Calculated properties

r2SCAN predicts that AsF₁₂Na₆ (space group No. 2) has a net moment per formula unit of 1.00 μB.
r²SCAN+rVV10 predicts that AgMgInI6 (space group R3) has a magnetic moment per formula unit of 0.00 μB.
AM05 predicts that Mn₄Pd₃Pt (space group No. 123) (remark: not the ground state) has a total spin moment of 17.86 μB per formula unit.
HISS predicts that LaO₄SrV (space group No. 42) (remark: another spin order may be lower) has a total spin moment of 2.00 μB/formula unit.
r²SCAN+rVV10 gives Cu2GaFeO4 (space group P-6m2) (remark: another spin order may be lower) a total magnetic moment of 5.00 μB per formula unit.
PBEsol gives Fe₆MnPt (space group No. 187) (remark: doubtful; another spin order may be lower) a total spin moment per formula unit of 2.14 μB.
r²SCANh predicts that CdMg₅S₆ (space group No. 8) has a total magnetic moment of 0.00 μB/formula unit.
MS2 gives CoIr₅Ni₂ (space group No. 139) (remark: another spin order may be lower) a net magnetic moment of 4.71 μB/formula unit.
r²SCAN+rVV10 gives ErTl₃ (space group No. 221) (remark: not the ground state) a net magnetic moment of 2.61 μB per formula unit.
HSE06+D3 predicts that barium nickel tungstate (space group No. 225) (remark: in its own antiferromagnetic order) has a total spin moment per formula unit of 0.00 μB.
r2SCAN gives Au₅Ge₅LiMg₄ (space group No. 82) a net magnetic moment of 0.00 μB per formula unit.
mBEEF gives InMn₂Rh (space group No. 216) (remark: not the ground state) a magnetic moment per formula unit of 8.26 μB.
PBE0 gives CaO₅Sr₄ (space group No. 166) a total magnetic moment per formula unit of 0.00 μ_B.
r2SCAN predicts that F₆Na₃Pb (space group No. 146) has a total magnetic moment of 0.00 μB per formula unit.
PBEsol predicts that LaNiC2 (space group Amm2) has a magnetic moment of 0.00 μB per formula unit.
r2SCAN predicts that Co₈La₃P₈Y (space group No. 123) has a total spin moment of 0.00 μB/formula unit.